Simulation summary

With HSE06 hybrid DFT, we obtain for AgNaN2O6 (space group R-3) a cell volume V (hexagonal axes) of 395.9 Å³ and a number of atoms in the cell of 30.
Calculations on Ag2LaMg (space group Fm-3m) with r2SCAN meta-GGA yield a cell volume V (Z = 4) of 378.0 Å³.
With DFT-LDA, we obtain for thallous sulfide (space group P-3m1) (remark: doubtful: it relaxed to a cell whose proportions differ from the given one's by over 8%) a cell volume V (3 atoms) of 82.82 Å³.
Calculations on Co3Ru7W2 (space group Pm) with SevenNet-0 (machine-learned potential) yield a cell volume V (Z = 1) of 164.1 Å³.
With r2SCAN meta-GGA, we obtain for Zn3MgS3Se (space group P3m1) a cell volume V of 168.7 Å³ and a number of formula units Z of 1.
Calculations on KRb3H4Po4 (space group Imm2) with GAM yield a cell volume V of 871.7 Å³ and a number of formula units Z of 2.
Calculations on Co2NiAl3 (space group C2/m) with PET-OMat-S (machine-learned potential) yield a cell volume V of 146.2 Å³, a number of formula units Z of 2 and a volume per atom of 12.18 Å³.
Calculations on In4PSb3 (space group R3m) with PET-OMAD-S (machine-learned potential) yield a cell volume V (hexagonal axes) of 771.8 Å³ and a number of atoms in the cell of 24.